First-principles data

According to DFT-r2SCAN, CaV2O6 in C2/c (at 300 K) has a ρc_v of 1.89 MJ/(m³ K).
At the DFT-r2SCAN level, Y(SeO4)F in C2/m (at 300 K) shows a ρc_v of 2.12 MJ/(m³ K).
At the r²SCAN+rVV10 level, UB2O6 in C2/c (at 300 K) shows a ρc_v of 2.06 MJ/(m³ K).
According to DFT-r2SCAN, Sr(N3)2 in Fddd (at 300 K) has a ρc_v of 1.89 MJ/(m³ K) and a force from third-order IFCs as % of that from second-order IFCs at classical thermal displacements of 18.